First-principles data

Q: What does r2SCAN give for ilmenite-type SnCaO3?
A: The thermal expansion at 300 K (a) is 5.5 ppm/K, the thermal expansion at 300 K (b) is 5.5 ppm/K and the thermal expansion at 300 K (c) is 9.5 ppm/K.